{"compound": "triclinic Rh₄La₆Ca", "space_group": "P1, No. 1", "method": "r2SCAN", "mean Ca Bader volume [Å^3]": 16.3, "mean La Bader volume [Å^3]": 28.2, "mean Rh Bader volume [Å^3]": 31.5}
{"compound": "monoclinic Re₂CaBa₂N₆", "space_group": "C2/m, No. 12", "method": "r2SCAN", "mean Ba Bader volume [Å^3]": 25.6, "mean Ca Bader volume [Å^3]": 12.3, "mean Re Bader volume [Å^3]": 15.6, "mean N Bader volume [Å^3]": 18.2}
{"compound": "cubic InCuPtZr", "space_group": "F4̄3m, No. 216", "method": "r2SCAN", "mean Zr Bader volume [Å^3]": 13.6, "mean Pt Bader volume [Å^3]": 23.4, "mean Cu Bader volume [Å^3]": 14.8, "mean In Bader volume [Å^3]": 17.1}
{"compound": "tetragonal Ni₇SiAs₂P₂", "space_group": "I4/mmm, No. 139", "method": "r2SCAN", "mean Ni Bader volume [Å^3]": 11.0, "mean Si Bader volume [Å^3]": 10.8, "mean As Bader volume [Å^3]": 18.4, "mean P Bader volume [Å^3]": 17.1}
{"compound": "NaAsF4", "space_group": "P21/c", "method": "r2SCAN+rVV10", "mean Na Bader volume [Å^3]": 8.2, "mean As Bader volume [Å^3]": 15.1, "mean F Bader volume [Å^3]": 15.8}
{"compound": "BaMg2Si2O7", "space_group": "C2/c", "method": "r2SCAN", "mean Ba Bader volume [Å^3]": 24.7, "mean Mg Bader volume [Å^3]": 5.0, "mean Si Bader volume [Å^3]": 2.8, "mean O Bader volume [Å^3]": 16.8}
{"compound": "orthorhombic GaSc₃S₂", "space_group": "Immm, No. 71", "method": "r2SCAN", "mean Sc Bader volume [Å^3]": 11.2, "mean Ga Bader volume [Å^3]": 28.6, "mean S Bader volume [Å^3]": 25.1}
{"compound": "orthorhombic UGe₂", "space_group": "Cmmm, No. 65", "method": "r2SCAN", "mean U Bader volume [Å^3]": 21.1, "mean Ge Bader volume [Å^3]": 21.3}
{"compound": "rhombohedral Mg₃N₂", "space_group": "R3̄c, No. 167", "method": "r2SCAN", "mean Mg Bader volume [Å^3]": 5.4, "mean N Bader volume [Å^3]": 21.8}
{"compound": "monoclinic SrP₂", "space_group": "P2₁/m, No. 11", "method": "r2SCAN", "mean Sr Bader volume [Å^3]": 18.5, "mean P Bader volume [Å^3]": 25.5}
{"compound": "rhombohedral USc₃Na₃Te₈", "space_group": "R3̄m, No. 166", "method": "r2SCAN+rVV10", "mean Na Bader volume [Å^3]": 10.0, "mean Sc Bader volume [Å^3]": 11.9, "mean U Bader volume [Å^3]": 22.5, "mean Te Bader volume [Å^3]": 46.2}
{"compound": "orthorhombic Sc₃S₄", "space_group": "Cmmm, No. 65", "method": "r2SCAN", "mean Sc Bader volume [Å^3]": 10.2, "mean S Bader volume [Å^3]": 27.2}
{"compound": "monoclinic Pd₄VNb", "space_group": "C2/m, No. 12", "method": "r2SCAN", "mean Nb Bader volume [Å^3]": 13.1, "mean V Bader volume [Å^3]": 10.5, "mean Pd Bader volume [Å^3]": 16.7}
{"compound": "monoclinic C₇H₇NO", "space_group": "P2₁/c, No. 14", "method": "r2SCAN+rVV10", "mean C Bader volume [Å^3]": 9.6, "mean H Bader volume [Å^3]": 6.2, "mean O Bader volume [Å^3]": 18.5, "mean N Bader volume [Å^3]": 10.6}
{"compound": "CsHoCoSe3", "space_group": "Cmcm", "method": "r2SCAN+rVV10", "mean Cs Bader volume [Å^3]": 37.1, "mean Ho Bader volume [Å^3]": 15.6, "mean Co Bader volume [Å^3]": 13.9, "mean Se Bader volume [Å^3]": 35.6}
{"compound": "tetragonal Fe₂TmSi₂", "space_group": "I4/mmm, No. 139", "method": "r2SCAN", "mean Tm Bader volume [Å^3]": 14.5, "mean Fe Bader volume [Å^3]": 13.1, "mean Si Bader volume [Å^3]": 17.6}
{"compound": "monoclinic PdEuKO₃", "space_group": "C2/m, No. 12", "method": "r2SCAN", "mean K Bader volume [Å^3]": 18.6, "mean Eu Bader volume [Å^3]": 15.4, "mean Pd Bader volume [Å^3]": 16.9, "mean O Bader volume [Å^3]": 13.5}
{"compound": "monoclinic V₂Se₃", "space_group": "C2/m, No. 12", "method": "r2SCAN+rVV10", "mean V Bader volume [Å^3]": 10.5, "mean Se Bader volume [Å^3]": 26.7}
{"compound": "tetragonal Zn₂VTi", "space_group": "P4/mmm, No. 123", "method": "r2SCAN", "mean Ti Bader volume [Å^3]": 11.3, "mean V Bader volume [Å^3]": 13.3, "mean Zn Bader volume [Å^3]": 16.8}
{"compound": "tetragonal SnNb₂Ti", "space_group": "P4₂/mmc, No. 131", "method": "r2SCAN", "mean Ti Bader volume [Å^3]": 13.0, "mean Nb Bader volume [Å^3]": 18.4, "mean Sn Bader volume [Å^3]": 24.1}
{"compound": "rhombohedral Sn₂Rh₃Ti₂", "space_group": "R3m, No. 160", "method": "r2SCAN", "mean Ti Bader volume [Å^3]": 10.5, "mean Rh Bader volume [Å^3]": 19.8, "mean Sn Bader volume [Å^3]": 19.5}
{"compound": "C12H8Eu2N4O14", "space_group": "C2/c", "method": "r2SCAN+rVV10", "mean Eu Bader volume [Å^3]": 14.7, "mean C Bader volume [Å^3]": 7.1, "mean O Bader volume [Å^3]": 16.1, "mean N Bader volume [Å^3]": 14.5, "mean H Bader volume [Å^3]": 3.0}
{"compound": "monoclinic C₇H₆AgClO₃", "space_group": "C2/c, No. 15", "method": "r2SCAN+rVV10", "mean Ag Bader volume [Å^3]": 22.5, "mean H Bader volume [Å^3]": 4.6, "mean C Bader volume [Å^3]": 9.8, "mean O Bader volume [Å^3]": 15.4, "mean Cl Bader volume [Å^3]": 29.1}
{"compound": "orthorhombic In₁₁Ni₄Mg₉", "space_group": "Cmmm, No. 65", "method": "r2SCAN", "mean Mg Bader volume [Å^3]": 7.3, "mean Ni Bader volume [Å^3]": 18.3, "mean In Bader volume [Å^3]": 30.6}